{"formula": "Cs2KGaP2", "sg": "Ibam", "xc": "r²SCAN+rVV10", "distance to the next valence band [eV]": 0.06}